DFT results

formula	space group	method	result
Ba3ScSb2O9	P-3m1	r²SCAN	cell volume V (15 atoms) 215.2 Å³
AlNb	P2₁3	r²SCAN	cell volume V 138.4 Å³; number of atoms in the cell 8; volume per atom 17.30 Å³
gray antimony (Sb)	-	r²SCAN	cell volume V (hexagonal axes, 6 atoms) 188.9 Å³; volume per atom 31.49 Å³
CoMnO₄Zn	Imma	r2SCAN+U	cell volume V 281.4 Å³; number of formula units Z 4; volume per atom 10.05 Å³
La3LuSc2O9	P3m1	GGA-PBEsol	cell volume V (15 atoms) 205.7 Å³
La₃Ru	Pnma	r²SCAN	cell volume V (16 atoms) 498.4 Å³; volume per atom 31.15 Å³
Sn2GeSiO8	P2/m	rigid-ion Morse (force field)	cell volume V 124.3 Å³; number of atoms in the cell 12; volume per atom 10.36 Å³
CdS₃SeZn₃	R3m	PET-OMat-S (machine-learned potential)	cell volume V (hexagonal axes) 538.3 Å³; number of formula units Z 3